Simulation summary

Q: What does PBEsol give for MoPd5 (P-62m)?
A: The unit cell volume is 87.19 Å³, the number of formula units Z is 1 and the volume per atom is 14.53 Å³.

Task: estimate the LDA result for AgAuSn (F-43m).
Answer: unit cell volume (Z = 4) 253.5 Å³